First-principles data

formula; space group; case; method; band gap of the r2SCAN run from which G0W0 starts [eV]
orthorhombic CrVO4; Cmcm; start: r²SCAN; DFT (r2SCAN); 2.10